Computed values

Q: What does DFT (r2SCAN) give for Al3AgCu4 (space group Pmma)?
A: The field gradient Vzz (Ag) is -1.28 ×10²¹ V/m² and the field gradient's asymmetry (Ag) is 0.53.

Q: What does r2SCAN+rVV10 give for C12H19NNiSi (space group P-1)?
A: The field gradient Vzz (N) is 2.89 ×10²¹ V/m², the field gradient's asymmetry (N) is 0.48, the quadrupole coupling size (N) is 1.43 MHz, the highest NQR line (N) is 1.24 MHz, the field gradient Vzz (Ni) is -9.57 ×10²¹ V/m² and the field gradient's asymmetry (Ni) is 0.25.

Q: What does DFT (r2SCAN) give for TlLi2NaF6 (space group R3)?
A: The field gradient Vzz (Na) is 0.63 ×10²¹ V/m², the field gradient's asymmetry (Na) is 0.00, the quadrupole coupling size (Na) is 1.59 MHz, the highest NQR line (Na) is 0.793 MHz, the field gradient Vzz (Tl) is 8.37 ×10²¹ V/m² and the field gradient's asymmetry (Tl) is 0.00.

Q: What does r2SCAN+rVV10 give for BaCrSe2 (space group P4/nmm)?
A: The field gradient Vzz (Ba) is 1.89 ×10²¹ V/m², the field gradient's asymmetry (Ba) is 0.00, the quadrupole coupling size (Ba) is 10.8 MHz, the highest NQR line (Ba) is 5.39 MHz, the field gradient Vzz (Cr) is -3.21 ×10²¹ V/m² and the field gradient's asymmetry (Cr) is 0.00.

Task: estimate the DFT (r2SCAN) result for Al4Pt3RhCa2 (space group P-4m2).
Answer: field gradient Vzz (Ca) 0.82 ×10²¹ V/m², field gradient's asymmetry (Ca) 0.08, quadrupole coupling size (Ca) 0.805 MHz, highest NQR line (Ca) 0.172 MHz, field gradient Vzz (Rh) 5.86 ×10²¹ V/m² and field gradient's asymmetry (Rh) 0.00

Task: estimate the r2SCAN+U+rVV10 result for MnKFrCl4 (space group P2_1/m).
Answer: field gradient Vzz (Mn) -1.39 ×10²¹ V/m², field gradient's asymmetry (Mn) 0.87, quadrupole coupling size (Mn) 11.1 MHz and highest NQR line (Mn) 3.00 MHz

Q: What does DFT (r2SCAN) give for TlRbF2 (space group Pmc2_1)?
A: The field gradient Vzz (Rb) is -0.77 ×10²¹ V/m², the field gradient's asymmetry (Rb) is 0.11, the quadrupole coupling size (Rb) is 2.50 MHz, the highest NQR line (Rb) is 1.25 MHz, the field gradient Vzz (Tl) is -11.2 ×10²¹ V/m² and the field gradient's asymmetry (Tl) is 0.04.

Q: What does DFT (r2SCAN) give for Sn2PtRhBa (space group P4/nmm)?
A: The field gradient Vzz (Ba) is 1.37 ×10²¹ V/m², the field gradient's asymmetry (Ba) is 0.00, the quadrupole coupling size (Ba) is 7.81 MHz, the highest NQR line (Ba) is 3.91 MHz and the field gradient's asymmetry (Rh) is 0.00.

Q: What does r2SCAN+rVV10 give for SnLa3S2 (space group Immm)?
A: The field gradient Vzz (Sn) is 4.25 ×10²¹ V/m², the field gradient's asymmetry (Sn) is 0.05, the field gradient Vzz (S) is -0.83 ×10²¹ V/m², the field gradient's asymmetry (S) is 0.46, the quadrupole coupling size (S) is 1.40 MHz and the highest NQR line (S) is 0.725 MHz.

Q: What does r2SCAN+rVV10 give for Bi2Te (space group I4_1/amd)?
A: The field gradient Vzz (Bi) is 54.3 ×10²¹ V/m², the field gradient's asymmetry (Bi) is 0.20, the quadrupole coupling size (Bi) is 554 MHz, the highest NQR line (Bi) is 92.1 MHz, the field gradient Vzz (Te) is 17.3 ×10²¹ V/m² and the field gradient's asymmetry (Te) is 0.00.

Q: What does DFT (r2SCAN) give for AlTaO4 (space group I41md)?
A: The field gradient Vzz (Al) is 0.30 ×10²¹ V/m², the field gradient's asymmetry (Al) is 0.12, the quadrupole coupling size (Al) is 1.05 MHz, the highest NQR line (Al) is 0.313 MHz, the field gradient Vzz (Ta) is 18.0 ×10²¹ V/m² and the field gradient's asymmetry (Ta) is 0.67.

Q: What does DFT (r2SCAN) give for In2Ni4Ca (space group I4/mcm)?
A: The field gradient Vzz (Ca) is 4.59 ×10²¹ V/m², the field gradient's asymmetry (Ca) is 0.00, the quadrupole coupling size (Ca) is 4.52 MHz, the highest NQR line (Ca) is 0.970 MHz, the field gradient Vzz (Ni) is -1.47 ×10²¹ V/m² and the field gradient's asymmetry (Ni) is 0.57.

Task: estimate the DFT (r2SCAN) result for Ni16Mg6Ge7 (space group Fm-3m).
Answer: field gradient Vzz (Mg) 0.73 ×10²¹ V/m², field gradient's asymmetry (Mg) 0.00, quadrupole coupling size (Mg) 3.52 MHz and highest NQR line (Mg) 1.05 MHz

Q: What does r2SCAN+U give for Mn2NiO6 (space group P-31m)?
A: The field gradient Vzz (Ni) is -0.16 ×10²¹ V/m², the field gradient's asymmetry (Ni) is 0.00, the quadrupole coupling size (Ni) is 0.626 MHz, the highest NQR line (Ni) is 0.313 MHz, the field gradient Vzz (Mn) is 1.70 ×10²¹ V/m² and the field gradient's asymmetry (Mn) is 0.00.

Task: estimate the r2SCAN+U result for Mn3O5B (space group P2/m).
Answer: field gradient Vzz (B) 2.63 ×10²¹ V/m², field gradient's asymmetry (B) 0.07, quadrupole coupling size (B) 2.58 MHz and highest NQR line (B) 1.29 MHz

Q: What does DFT (r2SCAN) give for Y2BaSi2O7F2 (space group P-1)?
A: The field gradient Vzz (Ba) is -12.1 ×10²¹ V/m², the field gradient's asymmetry (Ba) is 0.88, the quadrupole coupling size (Ba) is 69.2 MHz and the highest NQR line (Ba) is 38.8 MHz.